Within r2SCAN, B2FrLi5O6 (C2/c) is found to have a mean net atomic charge of Fr from Bader analysis of 0.86 e, a mean net atomic charge of Li from Bader analysis of 0.89 e, a mean net atomic charge of B from Bader analysis of 2.40 e and a mean net atomic charge of O from Bader analysis of -1.68 e.
A (110)-oriented surface of Ni2RhS4 (Imma) was studied in the study of adsorption in BEEF-vdW (on RPBE's structures), where its BEEF-vdW error estimate for E_ads(H) equals 0.08 eV, its BEEF-vdW error estimate for E_ads(S) equals 0.08 eV and its BEEF-vdW ensemble standard deviation of E_ads(H) − E_ads(S) equals 0.06 eV.
An aluminum atom occupying a cadmium lattice site in As3Cd2CsMg2 (Pmmm) (1 out of 8) was studied in r2SCAN+D4 (remark: doubtful), where its substitutional energy equals 0.22 eV.
Ga4InSb3Te3 (Pmm2) was studied in r2SCAN, where its mean atomic volume equals 32.0 A^3/atom.